Formula	Space group	measured	Functional	Shear modulus of a randomly oriented polycrystal [GPa]	Young's modulus of a randomly oriented polycrystal [GPa]	Poisson's ratio (polycrystalline average)	Single-crystal elastic constant C11 [GPa]	Single-crystal elastic constant C12 [GPa]	Single-crystal elastic constant C13 [GPa]
Bi2Ga4O9	Pbam	-	HSE	57.6	145	0.259	144	71.7	56.9
L12 Zr3Al	-	Young's modulus 135 GPa (L1_2)	GGA-PBE	55.4	140	0.266	148	76.1	76.1